Simulation summary

| formula | symmetry | functional | result |
|---|---|---|---|
| Cs5H4F | #166 | OFR2 | conventional cell volume (hexagonal axes) 889.2 Å³; number of atoms in the cell 30; volume per atom 29.64 Å³ |
| Cs3RbTe4 | P-6m2 | r2SCAN+rVV10 | volume of the unit cell 399.3 Å³; number of atoms in the cell 8 |